Simulation summary

We ran r2SCAN meta-GGA on rhombohedral Cd<sub>4</sub>MgSeTe<sub>4</sub> (R3m, #160) and found that its unit cell volume (hexagonal axes) is 1009 Å³, its number of formula units Z is 3 and its volume per atom is 33.62 Å³.